Computed values

Mg4In3Cd [P4/mmm] / AM05 / cell volume (Z = 1): 177.9 Å³
Ta5Al [Cmmm] / r2SCAN+SOC / cell volume: 211.4 Å³ / number of formula units Z: 2